[r2SCAN+rVV10] R-3c Ga2O3(0001) on monolayer MoSe2 (remark: this method missed its lab check): static permittivity of the film along the normal = 17.8
[r2SCAN+rVV10] Fm-3m MgO(100) on P-6m2 WC(10-10) (remark: this method missed its lab check): static permittivity of the film along the normal = 9.80
[r2SCAN+rVV10] La2O3 (0001) [P-3m1]/Pd (100) [Fm-3m] (remark: this method missed its lab check): static permittivity of the film along the normal = 25.1
[r2SCAN+rVV10] amorphous SiO2 on Ge(001), slab 2 of 3 (remark: not checked against measurements): static permittivity of the film along the normal = 3.78